{"compound": "Li6NCl3 (11-20)", "space_group": "P-3m1", "system": "7.2 Å thick layer", "method": "LDA", "surface electron affinity [eV]": 2.16}
{"compound": "C9H6CoN6O2 (100)", "space_group": "C2/m", "system": "outermost layer N, subsurface N, from the bulk band edges", "method": "HSE06", "surface electron affinity [eV]": 3.14}
{"compound": "Bi2AlSe2BrCl4 (101)", "space_group": "P-1", "system": "outermost layer a half-occupied layer of Br, subsurface Cl, from the bulk band edges", "method": "HSE06", "surface electron affinity [eV]": 5.23}
{"compound": "DyAgSe2 (100)", "space_group": "I4_1md", "system": "outermost layer DyAgSe2, subsurface DyAgSe2, from the bulk band edges", "method": "HSE06", "remark": "4f levels left out", "surface electron affinity [eV]": 3.05}
{"compound": "NaRuPb2O6 (001)", "space_group": "P2_1/c", "system": "4.0 Å thick layer", "method": "PBEsol", "surface electron affinity [eV]": 4.60}
{"compound": "Fe2O(SO4)2 (10-1)", "space_group": "C2/m", "system": "outermost layer O, subsurface FeO2, from the bulk band edges", "method": "r²SCAN+U", "surface electron affinity [eV]": 5.09}
{"compound": "Al5P2AsSb2", "space_group": "Imm2", "system": "(100) surface, 8.2 Å film", "method": "PBEsol+D3", "surface electron affinity [eV]": 4.07}
{"compound": "Ga2CrMoO6", "space_group": "C2/c", "system": "(110) surface, ending in O over Cr, from the bulk band edges", "method": "HSE06", "surface electron affinity [eV]": 2.76}
{"compound": "rubidium tetrachlorocobaltate(II)", "space_group": "Pnma", "system": "(001) surface, outermost layer Rb, subsurface 2 Cl, from the bulk band edges", "method": "r²SCAN+U+rVV10", "surface electron affinity [eV]": 2.62}
{"compound": "silicon(II) sulfide", "system": "isolated sheet", "method": "HSEsol", "electron affinity [eV]": 4.61}
{"compound": "MnSc2TeO8 (112)", "space_group": "Cmmm", "system": "outermost layer 4 O, subsurface MnSc2Te, from the bulk band edges", "method": "HSE06", "surface electron affinity [eV]": 5.48}